Formula	Space group	Case	Theory	Result	expt.
Ba2ReH7	Cm	+1.6% biaxial strain in the (001) plane	HISS+SOC	theoretical E_gap 2.66 eV	-
NiSi3	P21/m, No. 11	-	r2SCAN	L* 80; colour parameter a* -2; b* value -5; C* 5	-
β-Ga2O3	C2/m, No. 12	-2% uniaxial strain along [010]	PBEsol	theoretical minimum direct band gap 2.324 eV	unstrained Ga2O3 (β, C2/m): smallest direct gap 4.9 eV (ARPES)
InBi	P4/nmm, No. 129	+0.75% shear strain between [100] and [001]	PET-OMat-S (machine-learned potential)	lowest Γ-point phonon frequency excluding acoustic modes (imaginary reported as negative) 31.28 cm^-1	-
Cu5Sc3Se7	P3, No. 143	temperature: 300	Boltzmann equation in r2SCAN+rVV10	average lattice thermal conductivity at 300 K from the Boltzmann transport equation with r2SCAN 1.04 W/mK; κ_lat along the lowest-conductivity axis (T = 300 K, BTE, r²SCAN) 0.94 W/mK; highest-to-lowest directional ratio of lattice thermal conductivity κl at 300 K obtained by solving the BTE with r2SCAN force constants 1.16; r2SCAN BTE mode-averaged phonon linewidth normalized by frequency at 300 K 6.77 %	-
YNiRh4Ga2	P4/mmm, No. 123	-	r2SCAN	maximum spin moment within an atomic sphere 1.05 μ_B	-
Ba3Sr2Si2N6	C2/c, No. 15	-	r2SCAN	rate of change of the band gap with pressure 30.9 meV/GPa; theoretical volumetric deformation potential of the energy gap -2.46 eV; theoretical slope of the minimum direct gap vs. ln(V/V0) -2.98 eV; K 79.8 GPa	-
Fr3GaF6	Fm-3m, No. 225	-	r2SCAN	electron effective mass mn* (density of states) 0.37 m_e; Nc at 300 K 5.5e+18 per cm³; CB1–CB2 separation 1.86 eV; hole effective mass 2.7 m_e; density of states effective mass of holes 15 m_e; valence band effective density of states Nv at 300 K 1.4e+21 per cm³	-
Zn3Sb4O6F6	I-43m, No. 217	-	r2SCAN	electron occupation of the 3d subshell per zinc atom 9.9; centroid of the occupied Zn 3d PDOS (E_VBM = 0) -3.38 eV; electron occupation of the 5s subshell per antimony atom 1.5; centroid of the occupied Sb 5s PDOS (E_VBM = 0) -5.46 eV; electron occupation of the 5p subshell per antimony atom 1.5; centroid of the occupied Sb 5p PDOS (E_VBM = 0) -2.98 eV	-
NaCu3F6	Cmmm, No. 65	-	HSE06	theoretical energy gap for one spin direction 4.36 eV	-
2D heterostructure WSeTe/phosphorene	-	-	r2SCAN+rVV10	Eb 19.15 meV/Å²; separation between the two sheets 3.703 Å; interfacial dipole step ΔV -0.15 eV	-
Rb3TmY2O6	C2/m	-	r2SCAN	Vzz(Y) 9.34 ×10²¹ V/m²; η of the EFG at Y 0.00	-